formula; symmetry; functional; result
Al7P5As2; R3m, #160; r2SCAN meta-GGA; "cell volume (hexagonal axes) 887.9 Å³; number of formula units Z 3"
SrAl4; I4/mmm, #139; r2SCAN meta-GGA; cell volume (10 atoms) 221.9 Å³
Cd2Mg4S3Se3; P3m1, #156; HSE06 hybrid DFT; cell volume (Z = 1) 303.6 Å³
Ge2ScSbTe5; Cm, #8; PET-OMat-S (machine-learned potential); cell volume (18 atoms) 563.9 Å³
GaAlNSb; P3m1, #156; r2SCAN meta-GGA; cell volume (Z = 1) 76.35 Å³
Ca2MgN2; Cmc21, #36; r2SCAN meta-GGA; "cell volume 295.0 Å³; number of formula units Z 4"
FeNiGe4; Cmmm, #65; DFT (PBEsol); cell volume (Z = 2) 199.4 Å³
AgRhF4; P21/c; r2SCAN meta-GGA; "cell volume 161.9 Å³; number of formula units Z 2"